Calculated properties

Compound & Symmetry & System & Method & Remark & Result \\
\hline
Se₂F & #1 & - & r2SCAN+rVV10 & - & elastic constant C24 -3.5 GPa; elastic constant C25 5.0 GPa; elastic constant C26 1.0 GPa; elastic constant C34 1.8 GPa; elastic constant C35 8.5 GPa; elastic constant C36 -2.6 GPa \\
TaW & Imma & - & r2SCAN & - & bulk resistivity at room temperature 8 μΩ·cm \\
Al(111) on Sr-ended SrSnO3(010) (orthorhombic perovskite structure) & - & - & r2SCAN+rVV10 with HSE06 band edges & - & n-SBH -0.35 eV \\
rutile titanium dioxide & #136 & defect pair of a Nb-on-Ti substitution and an Al-on-Ti substitution & HSE06 & sensitive to the host's soft mode; shallow levels aren't counted & highest stable charge state q_max 2 e; minimum stable defect charge q -1 e \\
CaInGe & #12 & - & r2SCAN & - & avg. Im ε_inter for λ from 800 to 2500 nm 20 \\
C₆H₁₄F₄HfN₂O₂ & #15 & - & r2SCAN+rVV10 & - & binding energy per atom relative to free atoms (SOC included) 4.56 eV atom⁻¹ \\
YNi4As & Cmmm & - & r2SCAN & - & number of electrons in occupied 4d states per Y atom 2.3; band center ε_4d − EF of occupied Y states -2.92 eV; number of electrons in occupied 3d states per Ni atom 8.9; band center ε_3d − EF of occupied Ni states -1.99 eV; number of electrons in occupied 4s states per As atom 1.6; band center ε_4s − EF of occupied As states -12.80 eV \\
alpha-VO(SO4) & P4/n & at 300 K & r2SCAN+U+rVV10 & - & lattice contribution to the thermal conductivity parallel to a 18 W/m·K; κ_lat (b axis) 18 W/m·K; lattice thermal conductivity along the c axis 5.5 W/m·K \\
AgAs₃O₈ & #12 & (110)-oriented surface, terminated by a half-occupied layer of AgAs over 2 O & r2SCAN & - & surface LUMO depth below the bulk conduction band minimum 0.82 eV; mean of the two principal surface stresses (tension positive) 0.0 N/m \\
copper dialuminide & #63 & - & HSE12s & - & average DOS within approximately ±0.2 eV of the Fermi level 0.295 states/eV per atom \\
junction between β-Al₁.₂₅Ga₀.₇₅O₃ and β-Ga₂O₃, (010) orientation, at the in-plane lattice constant of β-Ga₂O₃ & - & - & a dielectric-dependent hybrid + SOC & this method failed a lab check: barrier for holes & valence band offset ΔEv (positive if lower in β-Ga₂O₃) -0.057 eV \\
NiCu₂Au₂ & #12 & - & r2SCAN & - & K0 169 GPa \\
CaMgSc₄O₈ & #160 & - & r2SCAN & - & energy spacing of the two uppermost valence bands 0.04 eV \\
SrLaTa₂O₃N₃ & #1 & p-type conduction & HSE06 + SOC & - & largest ratio of power factor to scattering time at 300 K 12 ×10¹⁰ W/(m K² s); largest ratio of power factor to scattering time at 600 K 28 ×10¹⁰ W/(m K² s); largest ratio of power factor to scattering time at 900 K 38 ×10¹⁰ W/(m K² s) \\
Mg2Mn2S3Se & R3m & - & rSCAN & not the ground state & magnetic moment per atom 1.2 Bohr magnetons per atom \\
cubic double perovskite strontium chromium rhenium oxide & - & - & r2SCAN & - & Fermi-level DOS including spin-orbit effects 0.26 per eV per atom \\
TiAgCu₂ & #25 & - & PBEsol & - & average DOS within approximately ±0.2 eV of the Fermi level 0.451 states/eV per atom \\
Sr2AuZn4Ge3 & P-4m2 & - & r2SCAN & - & formation energy per atom -0.5 eV atom⁻¹ \\
C49 titanium digermanide & - & (111)-oriented surface & r2SCAN & - & surface energy per unit area 1.2 J/m^2 \\
Cd₂GeSiAs₄ & #82 & - & r2SCAN+rVV10 and r2SCAN & - & Fröhlich coupling constant α for electrons 0.067; polaron binding energy for electrons 1.8 meV; e⁻ polaron eff. mass 0.055 mₑ; Fröhlich coupling constant α for holes 0.130; hole polaron stabilization energy 3.5 meV; effective longitudinal optical phonon frequency 27 meV \\
CsRb₂I₂ & #164 & (0001)-oriented surface & r2SCAN+rVV10 & - & work function Φ 2.7 eV \\
Fe3Pd & Fm-3m & - & r2SCAN & - & maximum local magnetic moment 3.17 μB; saturation magnetic polarisation Js 2.09 T; spin polarization ratio at the Fermi energy (absolute value) 57 %; ferromagnetic stabilization energy relative to the lowest competing magnetic order 171 meV per magnetic atom \\
potassium hexabromoplatinate & #128 & +2.25% biaxial strain in the (001) plane, other dimensions held & HSE06@PBE & - & calculated Eg 2.4 eV \\
zircon-type NbBO₄(100)/tetragonal GeO₂(110) interface & - & - & r2SCAN+rVV10 & - & W_sep 0.61 J/m^2; closest atomic contact across the interface 1.94 Å; interface dipole barrier -1.19 eV \\
Y₂SnSe₄ & #12 & - & r2SCAN+rVV10 & - & calculated Eg 0.9 eV \\
amorphous Zn56Sn34W10 oxide & - & - & r2SCAN with HSE06's shift & a learned potential made the glass & calculated Tauc optical gap 2.994 eV; n (λ = 633 nm) 2.064 \\
Fe₃Al₂Si₄ & #63 & - & r2SCAN & - & imaginary dielectric function ε2 (interband only) at 0.5 eV 11; imaginary dielectric function ε2 (interband only) at 0.75 eV 7.3; imaginary dielectric function ε2 (interband only) at 1 eV 7.4; imaginary dielectric function ε2 (interband only) at 1.25 eV 8.0; imaginary dielectric function ε2 (interband only) at 1.5 eV 12; imaginary dielectric function ε2 (interband only) at 2 eV 13 \\
Na₃Li₂InO₄ & #5 & - & PBEsol & - & conduction-band effective mass 0.39 mₑ \\
chalcopyrite BeSiAs₂ & #122 & Be self-interstitial & r2SCAN with HSE06 band edges & - & (+2/+1) CTL above the VBM 0.68 eV; (+2/+1) CTL below the CBM 0.98 eV; (+1/0) CTL above the VBM 1.14 eV; donor ionization energy (+1/0) 0.52 eV \\
HfNi6Ge & P-6m2 & - & MACE-MPA-0 (machine-learned potential) & - & wavenumber of the lowest-lying optical phonon at the Brillouin zone centre (negative if imaginary) 84.82 1/cm \\
WMoTe₄ & #35 & - & r2SCAN+rVV10 & - & mean Bader basin volume V_Bader of W 16.9 Å^3; mean Bader basin volume V_Bader of Mo 16.0 Å^3; mean Bader basin volume V_Bader of Te 31.2 Å^3 \\
C₁₃H₃₂Br₂N₂O₂ & #1 & - & r2SCAN+rVV10 shifted to the HSE06 gap & - & photon energy at which the direct absorption coefficient reaches 1 μm⁻¹ 6.27 eV; calculated absorption onset energy minus bandgap 0.11 eV; photon energy at which the direct absorption coefficient reaches 10 μm⁻¹ 6.65 eV; direct contribution to the absorption coefficient at 589 nm 0.00 per μm; ideal solar cell efficiency for a 0.5 μm thick absorber with direct absorption only 0.0 % \\